Computed values

orthorhombic BaZnAs2 (#63) | r2SCAN+rVV10 | ρλ along the worst axis: 364 ×10⁻¹⁶ Ω m²